Simulation summary

According to r2SCAN+rVV10, a film of tetragonal Ni3P (110) on tetragonal HfSiO4 (100) (remark: this method failed a lab check: work of separation) has a work of separation of 0.87 J/m².
According to r2SCAN+rVV10, a film of orthorhombic FeP2 (010) on tetragonal CuAlSe2 (103) has a work of separation of 1.14 J/m², a shortest distance across of 2.18 Å and an interface dipole of 0.109 eV.
At the r2SCAN+rVV10 level, a film of tetragonal Nb3Si2 (100) on hexagonal WC (11-20) shows a work of separation of 4.37 J/m², a shortest distance across of 2.02 Å and a contact potential of -1.38 eV.
At the r2SCAN+rVV10 level, a film of orthorhombic Ba2ZnSb2 (010) on cubic Lu2O3 (100) shows a work of separation of 1.34 J/m², a shortest distance across of 2.34 Å and an interface dipole of 1.07 eV.
According to r2SCAN+rVV10, a film of tetragonal In (101) on tetragonal Gd2BiO2 (101), coincidence cell 3 has a work of separation of 0.918 J/m², a shortest distance across of 2.25 Å and a contact potential of 1.76 eV.
According to r2SCAN+rVV10, a film of rhombohedral CdCl2 (0001) on rhombohedral KLuS2 (0001) has a work of separation of 0.252 J/m², a shortest distance across of 3.31 Å and an interface dipole of 2.31 eV.
According to r2SCAN+rVV10, a film of hexagonal ScAl3C3 (0001) on rhombohedral MoS2 (0001), coincidence cell 2 has a work of separation of 1.31 J/m² and a shortest distance across of 2.78 Å.
According to r2SCAN+rVV10, a film of monoclinic ScAl3N4 (010) [wurtzite (11-20)] on cubic SrTiO3 (110) has a work of separation of 2.08 J/m², a shortest distance across of 1.75 Å and an interface dipole of -0.128 eV.